We ran PBEsol+DMFT on a nanosheet of O3-cobalt dioxide (CoO2) (1 layer) and found that its electronic heat capacity coefficient γ is 28.500 mJ/(mol K²).
When Ni₄AlAs₃ in P6̄m2 is calculated with PBEsol+DMFT, the electronic heat capacity coefficient γ is 12.656 mJ/(mol K²).
When LiCa₂RuO₆ in I4/m is calculated with PBEsol+DMFT, the electronic heat capacity coefficient γ is 21.47 mJ/(mol K²).
When TiNb₂Ga₃ in P2/m is calculated with PBEsol+DMFT, the electronic heat capacity coefficient γ is 6.708 mJ/(mol K²).
When FeRu₃Al₄ in P4/mmm (on the lattice of FeNi3Al4) is calculated with PBEsol+DMFT, the electronic heat capacity coefficient γ is 24.912 mJ/(mol K²).
When V₂Cr₂Al₅ in Immm (+1% biaxial strain in the (001) plane) is calculated with PBEsol+DMFT, the electronic heat capacity coefficient γ is 54.549 mJ/(mol K²).
We ran PBEsol+DMFT on RuAl₅ in P4/mmm and found that its electronic heat capacity coefficient γ is 4.206 mJ/(mol K²).
We ran PBEsol+DMFT on La₂Ni₃Ge in R3̄m and found that its electronic heat capacity coefficient γ is 13.980 mJ/(mol K²).
When CuNi₂AuIn₂ in Cmmm is calculated with PBEsol+DMFT, the electronic heat capacity coefficient γ is 8.748 mJ/(mol K²).
We ran PBEsol+DMFT on Hf₂CrAuC in P4/mmm (at 4 GPa) and found that its electronic heat capacity coefficient γ is 13.295 mJ/(mol K²).
We ran PBEsol+DMFT on Mg₂RuAl in P6₃/mmc and found that its electronic heat capacity coefficient γ is 3.980 mJ/(mol K²).
We ran PBEsol+DMFT on Ti₃RePd₁₀Cu₂ in Pmmm and found that its electronic heat capacity coefficient γ is 68.29 mJ/(mol K²).
We ran PBEsol+DMFT on PdCuTe₄ in P2/m and found that its electronic heat capacity coefficient γ is 7.656 mJ/(mol K²).
We ran PBEsol+DMFT on RuPtPdNi₅ in P4/mmm and found that its electronic heat capacity coefficient γ is 39.560 mJ/(mol K²).
When Zr₃Ti₂NbN₆ in P3m1 is calculated with PBEsol+DMFT, the electronic heat capacity coefficient γ is 13.06 mJ/(mol K²).
When Mn₂Fe₃Al₄ in P3̄m1 (at 12 GPa) is calculated with PBEsol+DMFT, the electronic heat capacity coefficient γ is 131.94 mJ/(mol K²).
We ran PBEsol+DMFT on RhAg₄ in I4/m (-2.4% uniaxial strain along [001]) and found that its electronic heat capacity coefficient γ is 6.355 mJ/(mol K²).
We ran PBEsol+DMFT on HfCoGe2 in P4/nmm and found that its electronic heat capacity coefficient γ is 6.144 mJ/(mol K²).
When ZrCo₄Cu in F4̄3m is calculated with PBEsol+DMFT, the electronic heat capacity coefficient γ is 73.02 mJ/(mol K²).
When TiCr₂VC₂ in P6₃/mmc is calculated with PBEsol+DMFT, the electronic heat capacity coefficient γ is 17.502 mJ/(mol K²).
We ran PBEsol+DMFT on a Ti₄CrAlC₂(112̄0) slab in P6̄m2 (4.5 Å film) and found that its electronic heat capacity coefficient γ is 23.904 mJ/(mol K²).
When Rh₃Ni in P6₃/mmc (at 8 GPa) is calculated with PBEsol+DMFT, the electronic heat capacity coefficient γ is 34.748 mJ/(mol K²).
We ran PBEsol+DMFT on MoCo₅Pt₆ in Immm and found that its electronic heat capacity coefficient γ is 160.4 mJ/(mol K²).
When HfZr2Co9 in R-3m is calculated with PBEsol+DMFT, the electronic heat capacity coefficient γ is 52.25 mJ/(mol K²).